| Crystal | Symmetry | Functional | Result |
|---|---|---|---|
| orthorhombic Fe1 Si1 Y1 | Pnma, #62 | DFT-r2SCAN | conventional cell volume (Z = 4) 216.1 Å³ |
| triclinic As1 S2 Sc1 | P1, #1 | DFT-r2SCAN | conventional cell volume 193.3 Å³; number of formula units Z 2 |
| orthorhombic Co1 Fe2 Mn1 | Pmmm, #47 | DFT-PBE | conventional cell volume 45.51 Å³; number of atoms in the cell 4 |
| monoclinic Cd1 Li1 Se3 Tl1 | Cm, #8 | r2SCAN+rVV10 | conventional cell volume 327.6 Å³; number of formula units Z 2 |
| orthorhombic Mn1 O7 Sr3 V1 | Amm2, #38 | PBE+U | conventional cell volume (48 atoms) 623.5 Å³; volume per atom 12.99 Å³ |
| Ag6NbSbSe6Te2 | R3m | MACE-MPA-0 (machine-learned potential) | conventional cell volume (hexagonal axes) 1627 Å³; number of atoms in the cell 48 |
| tetragonal Ag7 Mg1 | I4/mmm, #139 | DFT-r2SCAN | conventional cell volume (16 atoms) 277.6 Å³ |
| cubic Co3 Li1 N1 | Pm-3m, #221 | DFT-r2SCAN | conventional cell volume 52.55 Å³; number of formula units Z 1; volume per atom 10.51 Å³ |
| cubic Ga1 Mg1 Zn1 | F-43m, #216 | DFT-PBEsol | conventional cell volume (12 atoms) 223.9 Å³ |
| tetragonal Fe5 Mn1 Ni2 | P4/mmm, #123 | MEAM (force field) | conventional cell volume (16 atoms) 187.3 Å³ |
| cubic La4 Te3 Zn1 | Pm-3m, #221 | r2SCAN+rVV10 | conventional cell volume (8 atoms) 264.8 Å³ |
| cubic zinc selenide | - | DFT-PBEsol | conventional cell volume (Z = 4) 179.2 Å³ |
| FeCo2NiB2 | Cm | PET-OMat-S (machine-learned potential) | conventional cell volume 105.2 Å³; number of atoms in the cell 12 |
| cubic Ca1 Cl6 In1 | Fm-3m, #225 | DFT (LDA) | conventional cell volume (32 atoms) 1063 Å³ |
| Ti2IrCu | P21/m | PET-OMat-S (machine-learned potential) | conventional cell volume 120.1 Å³; number of formula units Z 2 |
| orthorhombic In10 Nb3 Ti1 | Amm2, #38 | DFT-r2SCAN | conventional cell volume (28 atoms) 605.6 Å³ |